Simulation summary

La5CuAg4 (P4/mmm)
functional: r²SCAN
remark: metallic, and in good metals electrons carry most of the heat
B/G: 2.94
speed of sound (longitudinal): 3.29 km s⁻¹
S-wave velocity VS: 1.59 km s⁻¹
average speed of sound: 1.79 km s⁻¹
θ_Debye: 178 K
minimum lattice thermal conductivity κ_min: 0.40 W/(m K)